Calculated properties

CoRu2Sb (cobalt ruthenium antimonide) (P4/mmm, tetragonal) by PET-OMat-S (machine-learned potential) (remark: not the ground state) => volume 15 Å3/atom
LiCa2PaTe4 (P2/m) by r2SCAN+rVV10 => volume 31 Å3/atom